First-principles data

compound & space group & method & calculated band gap [eV] \\
\hline
TlIn₃I₂Br₂ & Pmm2 & HSE06 hybrid DFT & 1.6 \\